the (110) NaCu3Ge4O12 surface (space group Im-3, no. 204) (slab: large) was studied in RPBE, where its OOH adsorption energy (RPBE) equals 4.52 eV.